[r²SCAN with HSE06 band edges] SrSnF6 (Fm-3m), antimony replacing tin (SbSn), in the growth that favours it most: E_f(q = +1, EF = E_VBM) = -4.42 eV, E_f(q = -1, EF = E_VBM) = 7.09 eV
[r²SCAN with HSE06 band edges] monoclinic Cu2SiS3 (Cc), Si vacancy, in the growth that favours it most: E_f(q = -4, EF = E_VBM) = 9.28 eV
[r²SCAN with HSE06 band edges] m-ZrO2, nickel replacing zirconium (NiZr), in the growth that favours it most: E_f(q = +1, EF = E_VBM) = 2.36 eV, E_f(q = 0, EF = E_VBM) = 2.90 eV, E_f(q = -1, EF = E_VBM) = 4.43 eV, E_f(q = -2, EF = E_VBM) = 6.30 eV, E_f(q = -3, EF = E_VBM) = 11.68 eV
[r²SCAN with HSE06 band edges] AgCd2AlS4 (I-42m), silicon replacing aluminum (SiAl), in the growth that favours it most: E_f(q = +1, EF = E_VBM) = -1.03 eV, E_f(q = 0, EF = E_VBM) = 1.40 eV
[r²SCAN with HSE06 band edges] CoP2 (P21/c), Se on P's site, site 4e at 0.34 0.63 0.13, in the growth that favours it most: E_f(q = +1, EF = E_VBM) = -0.21 eV, E_f(q = 0, EF = E_VBM) = 0.54 eV
[r²SCAN+rVV10 with HSE06 band edges] orthorhombic GeS2 (Fdd2), sulfur interstitial (S_i), in the growth that favours it most (remark: further charges may be stable; From another starting structure this defect rearranged the whole cell, so a lower form exists, its energies are upper limits, and its levels may be wrong): E_f(q = +2, EF = E_VBM) = -0.69 eV, E_f(q = +1, EF = E_VBM) = 0.14 eV, E_f(q = 0, EF = E_VBM) = 0.98 eV
[r²SCAN with HSE06 band edges] ZnAl10O16 (R3m), interstitial Zn, in the growth that favours it most (remark: further charges may be stable): E_f(q = +2, EF = E_VBM) = -6.37 eV, E_f(q = 0, EF = E_VBM) = 5.91 eV
[r²SCAN+rVV10 with HSE06 band edges] MgCdTe2 (I-42d), Dy on Cd's site, in the growth that favours it most: E_f(q = +1, EF = E_VBM) = -0.24 eV, E_f(q = -1, EF = E_VBM) = 4.27 eV, E_f(q = -2, EF = E_VBM) = 7.63 eV
[r²SCAN+rVV10 with HSE06 band edges] chalcopyrite MgSnSb2, magnesium monovacancy (VMg), in the growth that favours it most: E_f(q = +2, EF = E_VBM) = 1.92 eV, E_f(q = +1, EF = E_VBM) = 1.70 eV, E_f(q = 0, EF = E_VBM) = 1.66 eV, E_f(q = -2, EF = E_VBM) = 2.34 eV
[r²SCAN with HSE06 band edges] SrCaSn (Pnma), calcium interstitial (Ca_i), in the growth that favours it most (remark: further charges may be stable): E_f(q = +2, EF = E_VBM) = 1.09 eV, E_f(q = +1, EF = E_VBM) = 1.73 eV, E_f(q = 0, EF = E_VBM) = 2.40 eV
[r²SCAN+rVV10 with HSE06 band edges] AgVO3·H2O (Pnma), chlorine replacing oxygen (Cl_O), site 4c at 0.2 0.25 0.23, in the growth that favours it most (remark: further charges may be stable): E_f(q = 0, EF = E_VBM) = 1.23 eV
[r²SCAN with HSE06 band edges] NdCuS2 (P21/c), Mn on Cu's site, in the growth that favours it most: E_f(q = -1, EF = E_VBM) = 3.69 eV, E_f(q = -2, EF = E_VBM) = 6.08 eV
[r²SCAN with HSE06 band edges] LaSi2P6 (Cmc2_1), selenium replacing phosphorus (SeP), site 8b at 0.21 0.12 0.04, in the growth that favours it most: E_f(q = +1, EF = E_VBM) = 0.14 eV, E_f(q = -1, EF = E_VBM) = 2.49 eV
[r²SCAN with HSE06 band edges] CuNb13O33 (C2/m), hydrogen interstitial (H_i), in the growth that favours it most (remark: By its imaginary polar vibration the perfect crystal would distort at 0 K, and these numbers are for the undistorted form): E_f(q = +1, EF = E_VBM) = -1.06 eV, E_f(q = 0, EF = E_VBM) = 0.92 eV, E_f(q = -1, EF = E_VBM) = 3.00 eV
[r²SCAN+rVV10 with HSE06 band edges] Ca4As3 (Pbam), tellurium replacing arsenic (TeAs), site 4g at 0.14 0.86 0, in the growth that favours it most (remark: further charges may be stable): E_f(q = +1, EF = E_VBM) = -0.45 eV, E_f(q = 0, EF = E_VBM) = 0.41 eV, E_f(q = -1, EF = E_VBM) = 1.56 eV
[r²SCAN+rVV10 with HSE06 band edges] alpha-PtO2 (P6_3mc), platinum interstitial (Pt_i), in equilibrium with the phases into which the crystal would decompose (remark: further charges may be stable): E_f(q = +1, EF = E_VBM) = 3.17 eV, E_f(q = 0, EF = E_VBM) = 5.22 eV